{"compound": "cubic TaCo4Au", "space_group": "F-43m, No. 216", "method": "DFT (r2SCAN)", "log moment slope with log volume": 1.05, "hydrostatic bulk modulus [GPa]": 211}